Computed values

Compound, Method, Remark, Result
amorphous Hf45Si28Mg18Ti9 oxide, r2SCAN+rVV10, a learned potential made the glass; this method failed its lab check; its conductivities tend to be low, "thermal conductivity (Allen-Feldman, 600 K) 0.914 W/(m K)"
amorphous Al38Sn35In27 oxide, r2SCAN+rVV10, a learned potential made the glass; this method failed its lab check; its conductivities tend to be low, "thermal conductivity (Allen-Feldman, 100 K) 0.402 W/(m K); thermal conductivity (Allen-Feldman, 150 K) 0.560 W/(m K); thermal conductivity (Allen-Feldman, 200 K) 0.677 W/(m K); thermal conductivity (Allen-Feldman, 250 K) 0.761 W/(m K); thermal conductivity (Allen-Feldman, 400 K) 0.898 W/(m K); thermal conductivity (Allen-Feldman, 500 K) 0.940 W/(m K)"
a-Si0.68Al0.18P0.14Ox, r2SCAN+rVV10, a learned potential made the glass; this method failed its lab check; its conductivities tend to be low, "thermal conductivity (Allen-Feldman, 100 K) 0.444 W/(m K); thermal conductivity (Allen-Feldman, 150 K) 0.611 W/(m K); thermal conductivity (Allen-Feldman, 200 K) 0.728 W/(m K); thermal conductivity (Allen-Feldman, 250 K) 0.812 W/(m K); thermal conductivity (Allen-Feldman, 400 K) 0.966 W/(m K); thermal conductivity (Allen-Feldman, 500 K) 1.02 W/(m K)"
"a-Ge–As–Sb–Te (31 at.% Ge, 25 at.% As, 13 at.% Sb and 31 at.% Te)", r2SCAN+rVV10, a learned potential made the glass; this method failed its lab check; its conductivities tend to be low, "thermal conductivity (Allen-Feldman, 100 K) 0.149 W/(m K); thermal conductivity (Allen-Feldman, 150 K) 0.157 W/(m K); thermal conductivity (Allen-Feldman, 200 K) 0.160 W/(m K); thermal conductivity (Allen-Feldman, 250 K) 0.162 W/(m K); thermal conductivity (Allen-Feldman, 400 K) 0.163 W/(m K); thermal conductivity (Allen-Feldman, 500 K) 0.164 W/(m K)"